DFT results

r²SCAN run on melilite-type Ba2MgGe2O7 finished: volume of the conventional unit cell = 391.2 Å³, number of formula units Z = 2
GGA-PBE run on AlCoNi (P3m1) finished: cell volume V = 35.38 Å³, number of atoms in the cell = 3, volume per atom = 11.79 Å³
GGA-PBE run on C15 ZrV2 (Fd-3m) finished: unit cell volume = 398.3 Å³, number of formula units Z = 8
r²SCAN run on SrMg2V2O8 (I41cd) finished: conventional cell volume (Z = 8) = 1264 Å³, volume per atom = 12.15 Å³
r2SCAN+rVV10 run on AlO(OH) (R3m) finished: unit cell volume (hexagonal axes) = 93.60 Å³, number of atoms in the cell = 12, volume per atom = 7.800 Å³
GGA-PBE run on Rb2AgSbCl6 (Fm-3m) finished: unit cell volume = 1241 Å³, number of formula units Z = 4
r²SCAN run on rhombohedral BiI3 finished: unit-cell volume (hexagonal axes, Z = 6) = 1115 Å³, volume per atom = 46.44 Å³
r²SCAN run on Cs3AmSb2O6 (P-3m1) finished: volume of the conventional unit cell (12 atoms) = 276.6 Å³, volume per atom = 23.05 Å³
GGA-PBEsol run on GeSi3C4 (Cm) finished: cell volume V = 172.6 Å³, number of formula units Z = 2, volume per atom = 10.78 Å³
r²SCAN run on TiTaCo4Ir2 (Pmm2) (remark: doubtful) finished: volume of the conventional unit cell (Z = 1) = 103.2 Å³
r²SCAN run on monoclinic InTaO4 finished: volume of the conventional unit cell (Z = 2) = 145.1 Å³
r²SCAN run on Nd4N2Se3 (C2/c) finished: unit-cell volume (36 atoms) = 869.4 Å³, volume per atom = 24.15 Å³